First-principles data

| Crystal | Space group | Method | Result |
|---|---|---|---|
| VMo2CrN4 | P-6m2, hexagonal | DFT-PBEsol | unit-cell volume (8 atoms) 71.55 Å³ |
| TaNbC2 | P-6, hexagonal | PET-OMAD-S (machine-learned potential) | volume of the unit cell 143.8 Å³; number of formula units Z 3; volume per atom 11.99 Å³ |
| TaTi3Si4 | Pmmm, orthorhombic | DFT (LDA) | volume of the conventional unit cell 113.7 Å³; number of formula units Z 1; volume per atom 14.21 Å³ |
| Bi3Sb2Te | P-3m1, trigonal | TM | unit-cell volume 188.6 Å³; number of atoms in the cell 6 |
| molybdic oxide | Pnna, orthorhombic | DFT-PBEsol | unit cell volume 219.2 Å³; number of atoms in the cell 16 |
| NpNiGa5 | P4/mmm, tetragonal | DFT-r2SCAN | unit cell volume (7 atoms) 121.0 Å³ |
| ThNi | Cmcm, orthorhombic | DFT-r2SCAN | unit cell volume (Z = 4) 172.4 Å³; volume per atom 21.55 Å³ |
| Ba2Mg7F18 | P-1, triclinic | DFT-r2SCAN | volume of the conventional unit cell 328.3 Å³; number of atoms in the cell 27 |
| HgAu2Se2 | P21/m, monoclinic | r2SCAN+rVV10 | conventional cell volume (20 atoms) 522.2 Å³ |
| ZrRu3Si2 | P6/mmm, hexagonal | BEEF-vdW | volume of the conventional unit cell (6 atoms) 93.26 Å³ |
| anti-CdI2-type tantalum hemicarbide | - | revPBE | unit cell volume 42.22 Å³; number of formula units Z 1; volume per atom 14.07 Å³ |
| RuPb | Pm-3m, cubic | DFT-PBEsol | unit-cell volume (Z = 1) 35.80 Å³ |
| RbCd5 | P6/mmm | DFT-PBEsol | unit cell volume (Z = 1) 157.9 Å³ |
| SiICl | C2/m, monoclinic | r2SCAN+rVV10 | volume of the conventional unit cell 390.4 Å³; number of formula units Z 4 |
| Ga2AlN3 | Cm, monoclinic | MACE-MPA-0 (machine-learned potential) | volume of the conventional unit cell 272.5 Å³; number of atoms in the cell 24 |
| Pt4In3Al | I4/mmm | DFT-r2SCAN | volume of the conventional unit cell (16 atoms) 271.0 Å³ |
| Ta4Ni | I4/m, tetragonal | HSEsol | cell volume 163.3 Å³; number of atoms in the cell 10 |
| Hf3ZrS8 | C2/m, monoclinic | PBE+D3(BJ) | conventional cell volume 519.8 Å³; number of formula units Z 2; volume per atom 21.66 Å³ |
| IrPd3As8 | R-3, rhombohedral | PET-MAD-S 1.6 (machine-learned potential) | conventional cell volume (hexagonal axes, Z = 3) 656.5 Å³; volume per atom 18.24 Å³ |
| Ti2VO6 | P42/mnm, tetragonal | r2SCAN+U | conventional cell volume (18 atoms) 184.3 Å³; volume per atom 10.24 Å³ |
| PbGe3S4 | Pm | optB88-vdW | conventional cell volume (Z = 1) 190.9 Å³ |
| Ca3AsBrCl2 | P4/mmm, tetragonal | BLYP | unit cell volume (7 atoms) 208.8 Å³; volume per atom 29.82 Å³ |
| Ga2Al4Sb5P | P3m1 | MS1 | unit-cell volume (12 atoms) 334.6 Å³ |
| Hf2Zr2TaNb3Sn4 | C2, monoclinic | r2SCAN+D3(BJ)-ATM | unit cell volume 500.3 Å³; number of formula units Z 2 |